DFT results

crystal; symmetry; system; method; remark; result
NbNi3; Pmmn; -; r2SCAN; -; "one-dimensional r.m.s. amplitude of vibration of niobium atoms at 0 K 0.033 angstrom; one-dimensional r.m.s. amplitude of vibration of nickel atoms at 0 K 0.040 angstrom"
BiAg3Te3; R-3, #148; -; r2SCAN; -; heat of formation -0.1 eV/atom
Al2CuMo; Cmmm, #65; -; r2SCAN; -; "imaginary part of the dielectric constant due to interband transitions at 0.5 eV 29; imaginary part of the dielectric constant due to interband transitions at 0.75 eV 30; imaginary part of the dielectric constant due to interband transitions at 1 eV 21; imaginary part of the dielectric constant due to interband transitions at 1.25 eV 20; imaginary part of the dielectric constant due to interband transitions at 1.5 eV 22; imaginary part of the dielectric constant due to interband transitions at 2 eV 20"
SnIn16Sr15O40; P1, #1; -; r²SCANh; -; calculated bandgap energy 2.1 eV
NbLa2KO6; C2/m, #12; biaxially strained by +1.5% in the (010) plane; r²SCAN+D3(BJ); -; average volume per atom 16 Å³/atom
half-Heusler SnAuY; -; -; r2SCAN; -; "elastic constant C11 143 GPa; elastic constant C12 61.9 GPa; elastic constant C44 49.6 GPa"
GaZn8Si7Sb16 (112); I-4, #82; -; r2SCAN; -; E_surf 0.7 J/m²
Hg(NH2)Cl; Pmma; holes; HSE06 + spin-orbit coupling; -; "thermopower at 600 K for a doping level of 1e+18 cm⁻³ 691 μV K⁻¹; thermopower at 600 K for a doping level of 1e+19 cm⁻³ 493 μV K⁻¹; thermopower at 600 K for a doping level of 1e+20 cm⁻³ 298 μV K⁻¹; thermopower at 600 K for a doping level of 1e+21 cm⁻³ 124 μV K⁻¹"
Ag5MgSb; P4/mmm, #123; -; r2SCAN; -; "imaginary part of the dielectric constant due to interband transitions at 0.5 eV 76; imaginary part of the dielectric constant due to interband transitions at 0.75 eV 49; imaginary part of the dielectric constant due to interband transitions at 1 eV 27; imaginary part of the dielectric constant due to interband transitions at 1.25 eV 21; imaginary part of the dielectric constant due to interband transitions at 1.5 eV 17; imaginary part of the dielectric constant due to interband transitions at 2 eV 9.3"
SnAu2Tb2; P4/mbm, #127; -; r2SCAN; -; "tin electric field gradient (V_zz) 3.11 ×10²¹ V/m²; Sn quadrupolar asymmetry parameter η_Q 0.00"
Cu3FrO2; P-3m1, #164; -; r2SCAN; -; "francium electric field gradient (V_zz) 0.48 ×10²¹ V/m²; Fr quadrupolar asymmetry parameter η_Q 0.00; copper electric field gradient (V_zz) -7.43 ×10²¹ V/m²; Cu quadrupolar asymmetry parameter η_Q 0.01; magnitude of the Cu quadrupole coupling constant 39.5 MHz; maximum copper nuclear quadrupole resonance (NQR) frequency 19.8 MHz"
Zn2HgMg2Te5; Imm2, #44; -; HSE06; -; "calculated maximum gap around the Fermi energy 1.760 eV; calculated HOMO-LUMO gap 1.760 eV"
Cm2WN4; Fddd, #70; -; r2SCAN; -; "E above hull 0.0 meV per atom; atomization energy per atom 6.24 eV/atom; mass density 11.08 g/cm3; total magnetic moment 0.00 μB per formula unit; heat of formation with spin-orbit effects included -1.274 eV/atom"
Mn2C (110); Pnnm, #58; -; r2SCAN; -; E_surf 1.9 J/m²
TaZr3C2N2; Cmmm; -; PBEsol; -; "lowest Γ-point phonon frequency excluding acoustic modes (imaginary reported as negative) 114.4 cm⁻¹; electron-phonon coupling constant λ 0.592; electronic mean free path ℓ at 300 K 6.205 nm"
In3PtRh2Mg3; P-62m, #189; -; r2SCAN; -; "indium electric field gradient (V_zz) -7.12 ×10²¹ V/m²; In quadrupolar asymmetry parameter η_Q 0.57; magnitude of the In quadrupole coupling constant 133 MHz; maximum indium nuclear quadrupole resonance (NQR) frequency 21.6 MHz"
WMo3S8; Imm2, #44; -; r²SCAN+D3(BJ); -; heat of formation -1.1 eV/atom
TlBS3; P21/c, #14; -; r2SCAN; -; "high-frequency dielectric constant 5.85; lattice contribution to the permittivity ε_latt 13.8; index of refraction 2.42; refractive index anisotropy (Δn) 0.170; below-bandgap Fresnel reflectance 0.172; clamped-ion polarisability 16.3 Å³ per formula unit"
Ba3Ag3Al8; Immm; -; r2SCAN; -; "real permittivity ε′ at 633 nm 0.33; ε_2 at 633 nm 23"
2H-tungsten disulfide; -; -; r²SCAN+rVV10 and r²SCAN; -; "Fröhlich α (electrons) 0.002; conduction-band polaron binding energy 0.11 meV; polaronic electron mass 0.54 mₑ; Fröhlich α (holes) 0.003; binding energy E_pol of a hole polaron 0.13 meV; polaron-renormalized hole effective mass 0.66 mₑ"
Au2Sr6S; Pnnm, #58; -; r2SCAN; -; "unscreened plasma frequency 1.78 eV; root-mean-square Fermi velocity 3.05 ×10⁵ m/s; electrical resistivity times electron MFP 50.6 ×10⁻¹⁶ Ω m²; minimum plasma frequency 1.67 eV; Drude plasma energy (maximum over directions) 1.93 eV; resistivity scaling figure of merit ρλ for the best axis 45.3 ×10⁻¹⁶ Ω m²"
TcRe2O6; P-31m, #162; -; r2SCAN; -; magnetic moment 0.0 Bohr magnetons per atom
Au2B; P63/mmc, #194; -; RPA@r²SCAN; doubtful: it includes the strain energy of another functional's geometry; heat of formation 0.6 eV/atom
ZnMnLa2As2O2; P-4m2, #115; -; r2SCAN; -; "hole effective mass in the ab plane 0.88 mₑ; hole effective mass along [001] 15 mₑ"
NbCo; Pm-3m, #221; using the CoV cell parameters; MS1; -; calculated bandgap energy 0.0 eV
C2H18MnN2O12S2; P-1; -; r²SCAN+U+rVV10; -; "electron mass 13° off the [101] direction 0.63 mₑ; effective mass of electrons (9° from the normal to the a–c plane) 0.81 mₑ; electron mass 12° off the [10−1] direction 1.1 mₑ"
In2Al2AsSb3; P1; (010) surface, 6.6 Å film; optPBE-vdW; -; CBM depth below vacuum 4.7 eV
Co2Mn8C; Pmmm, #47; -; r²SCAN + spin-orbit coupling; -; "anisotropy constant K 0.48 MJ/m³; E_MAE 0.040 meV per magnetic atom"
lanthanum chromite (LaCrO3); Pm-3m, #221; (210) surface, terminated by a half-occupied layer of LaO, with CrO2 beneath; r²SCAN+U; -; "change in distance of the outermost O atoms from the slab midplane on relaxation -0.40 angstrom; change in distance of the outermost La atoms from the slab midplane on relaxation -0.32 angstrom"
CdZn2S3; P31m; -; Stillinger-Weber (force field); -; average volume per atom 21 Å³/atom
Ti3NiPt2GaAl2; Amm2; -; r2SCAN; -; "mean Bader basin volume V_Bader of Ti 10.2 Å³; mean Bader basin volume V_Bader of Ni 20.8 Å³; mean Bader basin volume V_Bader of Pt 25.8 Å³; mean Bader basin volume V_Bader of Ga 15.1 Å³; mean Bader basin volume V_Bader of Al 8.3 Å³"
cesium lead carbonate fluoride (CsPb(CO3)F); P-6m2, #187; electrons as charge carriers; HSE06 + spin-orbit coupling; -; peak thermoelectric power factor per relaxation time at 600 K for a thermopower magnitude of 100 μV/K or more 19 ×10¹⁰ W/(m K² s)